Y4SiSe2S [P2/m] / r²SCAN (remark: metallic, and in good metals electrons carry most of the heat) / electron thermal conductivity ke at room temperature (WF law): 31 W/m-K / bulk/shear modulus ratio: 1.54 / longitudinal elastic wave velocity (vl): 5.45 km/s / shear-wave speed cs: 3.21 km/s / mean sound velocity vm: 3.56 km/s / Debye characteristic temperature: 369 K / κph,min: 0.80 W/m-K
TaCo2Al5(100) slab [#139], film thickness 9.7 Å / r2SCAN+rVV10 / surface energy γ: 2.41 J m-2
Ti3VO6 [R-3] / r²SCAN / formation energy per atom: -3.08 eV/atom
Ho5Tl4(10-12) slab [#193] / GGA-PBEsol (remark: perhaps lowered by a distortion) / surface energy γ: 1.10 J m-2